* AuLiSe2 (space group C2/c, #15): GGA-PBE cell volume V (16 atoms) 346.9 Å³
* Zn2CuAg (space group I-4m2, #119): PET-OMat-S (machine-learned potential) cell volume V (8 atoms) 117.0 Å³
* silicon telluride (space group R-3m, #166): r2SCAN+rVV10 cell volume V (hexagonal axes, Z = 3) 391.9 Å³
* RhRuSiAs (space group Pmn2_1, #31): GGA-PBEsol cell volume V 113.5 Å³, number of atoms in the cell 8, volume per atom 14.19 Å³